Computed values

* a-Si0.45Y0.35B0.2O1.725: r²SCAN+rVV10 (remark: a learned potential made the glass; this method failed its lab check; its conductivities tend to be low) Allen–Feldman thermal conductivity κ_AF at 300 K 0.718 W m-1 K-1, thermal diffusivity at 300 K 0.345 mm²/s
* amorphous Sc2O3: r²SCAN+rVV10 (remark: a learned potential made the glass; this method failed its lab check; its conductivities tend to be low) Allen–Feldman thermal conductivity κ_AF at 300 K 1.32 W m-1 K-1, thermal diffusivity at 300 K 0.507 mm²/s